Simulation summary

At the r2SCAN level, Sr2Rh3IrSn4 (No. 115) shows a width of the photon-energy range with hyperbolic dispersion of 0.00 eV and an absorptive part ε2 of the interband dielectric function averaged from 800 to 2500 nm of 41.
According to r2SCAN, Ru4AuGa5 (No. 123) (remark: metallic, and in good metals electrons carry most of the heat) has a ratio of bulk to shear moduli (K/G) of 2.93, a speed of sound (longitudinal) of 5.02 km s⁻¹, a vt of 2.43 km s⁻¹, a Debye velocity of 2.73 km s⁻¹, a θD of 337 K and a theoretical minimum κL of 0.94 W/mK.
At the r2SCAN+rVV10 level, Ga2CrTe4 (P-3m1) shows a colour parameter L* of 62, a CIE 1976 a* coordinate of 1, a b* coordinate in CIELAB colour space of -7 and a chroma C* of 7.
According to r2SCAN, the H-terminated diamond (110)/ScAs interface has an energy per unit interface area of 0.66 J/m².